Simulation summary

1. CdAg<sub>2</sub>SiSe<sub>2</sub>Te<sub>2</sub> (Fmm2), Bi atom occupying a Te lattice site, sublattice concentration 1/8: DFT-r2SCAN energy of substitution 1.35 eV
2. PtRu<sub>5</sub> (P-62m), Au atom occupying a Ru lattice site (next to 3 Pt and 9 Ru), sublattice concentration 1/30: DFT-PBEsol energy of substitution 1.49 eV
3. YRh5SnP2 (P4/mmm), Ga substituting for Sn, 1 in 4: DFT-HSE06 energy of substitution 0.39 eV
4. MoVTa<sub>2</sub>C<sub>2</sub> (P3m1), Zr atom occupying a vanadium lattice site, sublattice concentration 1/4: DFT-HSE06 energy of substitution 0.14 eV
5. Ga5As3Se3 (Pmm2), Te substituting for As (site 1 of 2), 1 in 12: vdW-DF3-opt2 (remark: doubtful: it includes the strain energy of another functional's geometry) energy of substitution 0.97 eV
6. NiRhCa<sub>2</sub>Ge<sub>2</sub> (P-4m2), Ag atom occupying a Rh lattice site, sublattice concentration 1/4: DFT-HSE06 (remark: doubtful: it includes the strain energy of another functional's geometry) energy of substitution 1.46 eV
7. NbSe2 (P63/mmc), Cu substituting for Nb (site 2 of 2), 1 in 12: optB88-vdW (remark: doubtful: it includes the strain energy of another functional's geometry) energy of substitution 3.58 eV
8. Al<sub>3</sub>Ti<sub>10</sub>Sb<sub>3</sub> (P-62m), Sn atom occupying a Sb lattice site, sublattice concentration 1/6: DFT-HSE06 energy of substitution 0.69 eV
9. rock-salt TaC (Fm-3m), Cr substituting for Ta, 1 in 16: DFT-HSE06 (remark: doubtful: it includes the strain energy of another functional's geometry) energy of substitution 1.82 eV
10. SnAlZn<sub>2</sub>Ba (I4mm), In atom occupying an Al lattice site, sublattice concentration 1/5: MACE-MPA-0 (machine-learned potential) energy of substitution -0.23 eV
11. In<sub>2</sub>AgNi<sub>3</sub> (P-6m2), Zn atom occupying an In lattice site (6-fold site), sublattice concentration 1/12: DFT-r2SCAN energy of substitution 0.58 eV
12. BiBr (P-1), Pb atom occupying a Bi lattice site (site 1 of 4), sublattice concentration 1/16: DFT (LDA) (remark: doubtful: it includes the strain energy of another functional's geometry) energy of substitution 0.09 eV
13. ScS (P6<sub>3</sub>/mmc), In atom occupying a Sc lattice site, sublattice concentration 1/16: optB88-vdW (remark: doubtful: it includes the strain energy of another functional's geometry) energy of substitution 4.28 eV
14. Ta3W2Fe (P4/mmm), Cu substituting for Fe, 1 in 4: PET-OMat-S (machine-learned potential) energy of substitution 0.84 eV
15. Ba4BiSe2 (I41/amd), Zr substituting for Ba, 1 in 16: PET-OMAD-S (machine-learned potential) energy of substitution 3.11 eV
16. MAX-phase GaNb<sub>2</sub>C, Ge atom occupying a Ga lattice site, sublattice concentration 1/8: MACE-MPA-0 (machine-learned potential) energy of substitution 0.07 eV
17. pilsenite (Bi<sub>4</sub>Te<sub>3</sub>), Ti atom occupying a Bi lattice site (3-fold site), sublattice concentration 1/16: DFT (LDA) (remark: doubtful: it includes the strain energy of another functional's geometry) energy of substitution 1.26 eV
18. ZnN<sub>6</sub> (C2), Fe atom occupying a Zn lattice site, sublattice concentration 1/4: DFT-HSE06 energy of substitution 0.03 eV
19. Cr<sub>7</sub>V<sub>6</sub> (R-3m), Zr atom occupying a vanadium lattice site (15-fold site), sublattice concentration 1/24: optB88-vdW (remark: doubtful: it includes the strain energy of another functional's geometry) energy of substitution 0.30 eV
20. ordered In<sub>0.75</sub>Ga<sub>0.25</sub>As<sub>0.75</sub>Sb<sub>0.25</sub> (Pm), Zn atom occupying an In lattice site (next to 2 As and 2 Sb), sublattice concentration 1/12: DFT-r2SCAN energy of substitution 0.37 eV
21. PtAlO4 (I41md), N substituting for O (next to 2 Al and 1 Pt), 1 in 16: r2SCAN+D3(BJ) energy of substitution 4.05 eV
22. Zn<sub>5</sub>PdSc<sub>2</sub> (P2<sub>1</sub>/m), Hf atom occupying a Sc lattice site (10-fold site), sublattice concentration 1/8: SCAN+rVV10 (remark: doubtful: it includes the strain energy of another functional's geometry) energy of substitution 0.53 eV
23. BiSb<sub>5</sub>Te<sub>9</sub> (P3m1), Cd atom occupying a Bi lattice site, sublattice concentration 1/4: r2SCAN+D3(BJ) (remark: doubtful) energy of substitution 0.08 eV
24. TlScCs<sub>2</sub>I<sub>6</sub> (R-3), Se atom occupying an I lattice site, sublattice concentration 1/18: DFT-HSE06 (remark: doubtful: it includes the strain energy of another functional's geometry) energy of substitution 1.55 eV